First-principles data

DFT-r2SCAN run on AgMgIrF₆ in #163, at 300 K finished: median free path ℓ of the phonons that carry heat = 8.5 nm, median vg (heat carriers) = 1.7 km/s, median lifetime of heat-carrying phonons = 5.4 ps
CCSD(T) embedded in RPA+ run on orthorhombic Si₂N₂O, Zn diffusing interstitially, net charge 0 (remark: this method missed its lab check) finished: ΔEm ([0 0 1] direction) = 0.47 eV
r2SCAN+rVV10 run on SrSbSe₂F in #129, (111) surface plane, terminated by Sr over Se finished: Δz of surface Sr (positive away from the slab center) = -0.28 Å
DFT-r2SCAN run on Ti₅NiSn₂ in #6 finished: Bader volume averaged over Ti sites = 13.4 Å³, Bader volume averaged over Ni sites = 17.5 Å³, Bader volume averaged over Sn sites = 26.5 Å³